DFT results

Q: What does r²SCAN+rVV10 give for hexagonal KTa$_{3}$Te$_{3}$ (No. 176)?
A: The volume is 27.9 Å³ per atom.

Task: estimate the derived from AMSET without the carriers' screening of phonons (r²SCAN's bands fitted to HSE06's, with spin-orbit coupling), and from the phonons' Boltzmann equation (r²SCAN) result for orthorhombic BiInO$_{3}$ (No. 33).
Answer: peak figure of merit with holes at 600 K for the lattice scaled from 300 K 0.103

Task: estimate the r2SCAN result for monoclinic Sr$_{3}$Pt$_{2}$Ge$_{4}$ (No. 12).
Answer: states at Fermi level with spin-orbit coupling 0.38 per eV per atom

Task: estimate the r2SCAN result for monoclinic MgZr$_{5}$P$_{6}$ (No. 12).
Answer: elastic constant (C44) 101 GPa, elastic constant (C55) 102 GPa, elastic constant (C66) 79.4 GPa, elastic constant (C15) -35.4 GPa, elastic constant (C25) 36.8 GPa and elastic constant (C35) -0.5 GPa